When Zr$_{3}$RhS (space group Cmcm, #63) is calculated with r²SCAN, the reflectivity for light of wavelength 450 nm is 42 %, the reflectivity for light of wavelength 550 nm is 54 %, the reflectivity for light of wavelength 633 nm is 56 % and the reflectivity for light of wavelength 650 nm is 57 %.

We ran r²SCAN on CeBe$_{13}$ (space group Fm$\bar{3}$c, #226) and found that its reflectivity for light of wavelength 450 nm is 50 %, its reflectivity for light of wavelength 550 nm is 46 %, its reflectivity for light of wavelength 633 nm is 48 % and its reflectivity for light of wavelength 650 nm is 48 %.

We ran r2SCAN+rVV10 on Ta2CSeS (space group P3m1) and found that its reflectivity for light of wavelength 450 nm is 32 %, its reflectivity for light of wavelength 550 nm is 31 %, its reflectivity for light of wavelength 633 nm is 38 % and its reflectivity for light of wavelength 650 nm is 40 %.

When SnIrO$_{4}$ (space group Cmmm, #65) is calculated with r²SCAN, the reflectivity for light of wavelength 450 nm is 21 %, the reflectivity for light of wavelength 550 nm is 18 %, the reflectivity for light of wavelength 633 nm is 14 % and the reflectivity for light of wavelength 650 nm is 13 %.

When Ag$_{5}$Zn$_{2}$Al$_{4}$ (space group C2/m, #12) is calculated with r²SCAN, the reflectivity for light of wavelength 450 nm is 72 %, the reflectivity for light of wavelength 550 nm is 71 %, the reflectivity for light of wavelength 633 nm is 68 % and the reflectivity for light of wavelength 650 nm is 67 %.

We ran r²SCAN on Tm$_{6}$Cu$_{16}$Al$_{7}$ (space group Fm$\bar{3}$m, #225) and found that its reflectivity for light of wavelength 450 nm is 52 %, its reflectivity for light of wavelength 550 nm is 57 %, its reflectivity for light of wavelength 633 nm is 64 % and its reflectivity for light of wavelength 650 nm is 65 %.

When Mg3Pt3In (space group R-3m) is calculated with r²SCAN, the reflectivity for light of wavelength 450 nm is 52 %, the reflectivity for light of wavelength 550 nm is 62 %, the reflectivity for light of wavelength 633 nm is 64 % and the reflectivity for light of wavelength 650 nm is 65 %.

When CaCuAg (space group P21/c) is calculated with r²SCAN, the reflectivity for light of wavelength 450 nm is 56 %, the reflectivity for light of wavelength 550 nm is 67 %, the reflectivity for light of wavelength 633 nm is 69 % and the reflectivity for light of wavelength 650 nm is 70 %.